Calculated properties

CaMnOS (P63mc) / r2SCAN shifted to the HSE06 gap / real part of the refractive index at 589 nm with the electric field perpendicular to c 2.26 / refractive index at 589 nm for light polarized along c 2.12
KYTiO4 (Pbcm) / HSE06 hybrid DFT / calculated minimum direct band gap 4.03 eV / calculated band gap with SOC 4.03 eV
CeB2O4Cl (P-1) / r2SCAN+U / elastic stiffness constant C24 -13.4 GPa / elastic stiffness constant C25 -1.8 GPa / elastic stiffness constant C26 -3.6 GPa / elastic stiffness constant C34 3.5 GPa / elastic stiffness constant C35 -0.3 GPa / elastic stiffness constant C36 10.9 GPa
triclinic ZnGa₂Al₃ (P-1) / r2SCAN meta-GGA / elastic stiffness constant C24 4.7 GPa / elastic stiffness constant C25 3.0 GPa / elastic stiffness constant C26 1.4 GPa / elastic stiffness constant C34 0.6 GPa / elastic stiffness constant C35 3.0 GPa / elastic stiffness constant C36 -3.7 GPa
orthorhombic ordered Mg₀.₅Zn₀.₅Ga₂O₄ (Amm2) / HSE06 hybrid DFT / calculated smallest direct gap 4.295 eV / median photon energy of the optical transitions 11.69 eV [measured: Mg0.5Zn0.5Ga2O4 (alloy, spinel, Fd-3m): band gap 4.75 eV (single crystal)]
monoclinic MnGa₄O₈ (C2/m) / r2SCAN meta-GGA (remark: the magnetic order is undecided) / maximum local magnetic moment 2.50 Bohr magnetons / magnetisation μ0M 0.25 T / energy gain of the FM state over the most stable alternative spin configuration 0.0 meV per magnetic atom
monoclinic Al₃BN₄ (Cm) / diffusion Monte Carlo on cohesion (with LDA's fixed nodes, against r2SCAN) / cohesive energy correction ΔE_coh from diffusion quantum Monte Carlo 0.01 eV atom⁻¹
triclinic Gd₂V₂O₇ (P-1) / r2SCAN+U / formation energy relative to the convex hull 80 meV atom⁻¹ / density 6.14 g/cc
tetragonal CsBaNiCl₆ (I-4m2) / r2SCAN+U+rVV10 / E_f -1.82 eV atom⁻¹
orthorhombic SrSi₆N₈ (Imm2) / an optimally tuned hybrid (PBE-based) / tuned amount of Fock exchange in the short range 26.9 % / ⟨r²⟩ − ⟨r⟩² of the Wannier function used for tuning 1.50 Å²
monoclinic SbO₂F (C2/c) / r2SCAN meta-GGA / frequency of the strongest IR mode 802 cm^-1 / intensity of the strongest infrared line 620 km/mol / sum of IR intensities 2448 km/mol / highest infrared-active longitudinal optical mode frequency 905 cm^-1
MnScAlO4 (Pnma) / r2SCAN+U / calculated band gap Eg 3.26 eV
tetragonal UCoP₂ (P4/nmm) / r2SCAN meta-GGA / calculated band gap with SOC 0.00 eV
Sc6MoAs2 (P-62m) / r2SCAN meta-GGA / resistivity–mean free path product along the worst axis 109 ×10⁻¹⁶ Ω m²
MgSnO3 (I4/mcm) / r2SCAN meta-GGA / me* 0.27 m0
rhombohedral TeSeO₆ (R-3), uniaxially strained by +2.4% along [0001] / rev-vdW-DF2 / elastic strain energy 3.547 meV atom⁻¹ / uniaxial tensile stress (negative in compression) 4.496 GPa